Formula	Space group	Theory	E$_{hull}$ [meV atom⁻¹]	E$_{coh}$ per atom [eV per atom]	Volumetric mass density [g/cm³]	ΔE$_{f}$ with SOC [eV per atom]
Tl2Cu2TeO6	C2/m	r²SCAN	54	3.71	7.56	-0.833
Np1 O4 Rb3	P2/c, no. 13	r²SCAN	0.0	4.65	5.78	-2.418